First-principles data

Ga2HfTaN5 in Pm by r2SCAN meta-GGA => unit cell volume 828.0 Å³, number of atoms in the cell 72
CrRu2 in I4/mmm by HSE06 hybrid DFT => cell volume V (6 atoms) 76.10 Å³
TiAs in P63/mmc by LAK => cell volume V (Z = 4) 142.0 Å³, volume per atom 17.74 Å³
Ba3Mg3Pd3Zn2Cd in Cm by HSE12s => unit cell volume (Z = 2) 666.5 Å³
InGa4BP6 in Cm by HSE06 hybrid DFT => unit cell volume (24 atoms) 470.7 Å³
Ca2Fe2TaN5 in C2 by r2SCAN meta-GGA => cell volume (20 atoms) 270.2 Å³
BaCdOTe in P63mc by DFT (PBEsol) => volume of the unit cell 219.3 Å³, number of atoms in the cell 8, volume per atom 27.41 Å³
Hf4NiPd7Al4 in P-43m by HSE06 hybrid DFT => unit-cell volume (16 atoms) 256.7 Å³
Cs2KNb3O9 in P3m1 by DFT (PBEsol) => volume of the conventional unit cell 211.1 Å³, number of formula units Z 1
CoSe in Fm-3m by DFT-LDA => volume of the conventional unit cell 111.8 Å³, number of formula units Z 4, volume per atom 13.98 Å³
Mg8MnSc15O32 in C2/m by PBE0 => unit cell volume 1326 Å³, number of atoms in the cell 112
TeAsI in P21/m by HSE06+D3 => unit cell volume 198.3 Å³, number of formula units Z 2
Zn5SeS4 in I-4m2 by r2SCAN meta-GGA => conventional cell volume 403.6 Å³, number of formula units Z 2
CuZnGa4 in I4/mcm by r2SCAN meta-GGA => cell volume (Z = 4) 383.5 Å³
PtZnSi in F-43m by PET-MAD-S 1.6 (machine-learned potential) => volume of the unit cell 195.9 Å³, number of formula units Z 4, volume per atom 16.32 Å³
alpha-Mn2O3 in Pbca by DFT (PBEsol) => cell volume 800.8 Å³, number of formula units Z 16
C28H28Br2N2O12 in P-1 by r²SCAN+rVV10 => unit-cell volume (72 atoms) 697.0 Å³
IrCuAl6 in P-6m2 by RPBE => cell volume (8 atoms) 127.2 Å³
ZnGa4S7 in C2 by r2SCAN meta-GGA => volume of the conventional unit cell (Z = 2) 510.5 Å³, volume per atom 21.27 Å³
Mg2SnO4 in Pbam by PET-OMat-S (machine-learned potential) => unit cell volume 161.5 Å³, number of formula units Z 2, volume per atom 11.54 Å³
Ir3Ge7-type Mo3Sb7 by B3LYP => cell volume V (40 atoms) 921.2 Å³
6R-PbI2 in R-3m by DFT-LDA => volume of the conventional unit cell (hexagonal axes, Z = 3) 354.3 Å³
InBPSb in P3m1 by PET-MAD-S 1.6 (machine-learned potential) => unit cell volume 86.82 Å³, number of atoms in the cell 4, volume per atom 21.71 Å³
Zr4Cu3 in I4/mmm by MACE-MPA-0 (machine-learned potential) => unit cell volume (Z = 2) 257.9 Å³